| Crystal | Symmetry | Theory | Result |
|---|---|---|---|
| K2RuO2Cl4 | I4/mmm, no. 139 | DFT (PBEsol) | unit cell volume 417.6 Å³; number of formula units Z 2; volume per atom 23.20 Å³ |
| ReN | P-3m1, no. 164 | DFT (r2SCAN) | unit cell volume (Z = 4) 81.36 Å³ |
| ZrPdAuIn | F-43m, no. 216 | DFT (r2SCAN) | unit cell volume 297.8 Å³; number of atoms in the cell 16 |
| Na2PdCl6 | R-3, no. 148 | HSE06+D3(BJ) | unit cell volume (hexagonal axes, Z = 3) 601.0 Å³ |
| MgZn3S4 | R3m, no. 160 | DFT (r2SCAN) | unit cell volume (hexagonal axes) 486.6 Å³; number of atoms in the cell 24; volume per atom 20.27 Å³ |
| LiBiTe2 | Fdd2 | r²SCAN+D4 | unit cell volume 965.4 Å³; number of formula units Z 8 |
| Rb3FeS3 | P21/c, no. 14 | r²SCAN+rVV10 | unit cell volume 827.4 Å³; number of formula units Z 4 |
| Cu2AlGaI8 | C2 | PET-MAD-S 1.6 (machine-learned potential) | unit cell volume (24 atoms) 887.6 Å³ |
| Rh | P63/mmc | vdW-DF2 | unit cell volume 61.39 Å³; number of atoms in the cell 4 |
| MgZn2CdTe4 | Pm, no. 6 | DFT (PBEsol) | unit cell volume 245.6 Å³; number of formula units Z 1 |
| ZrTe2 | P63mc | r²SCAN+rVV10 | unit cell volume (Z = 2) 189.7 Å³ |
| Sr2Pt3Sb4 | P-4m2, no. 115 | DFT (PBEsol) | unit cell volume 227.9 Å³; number of atoms in the cell 9 |
| SnGeC | P-3, no. 147 | DFT (r2SCAN) | unit cell volume 1604 Å³; number of atoms in the cell 72 |
| Zr2Co2Zn | Immm | BEEF-vdW | unit cell volume (10 atoms) 160.6 Å³; volume per atom 16.06 Å³ |
| V2SiS4 | Fd-3m, no. 227 | r²SCAN+rVV10 | unit cell volume 977.2 Å³; number of atoms in the cell 56 |
| Hf2CSb | P63/mmc, no. 194 | OFR2 | unit cell volume (Z = 2) 136.5 Å³ |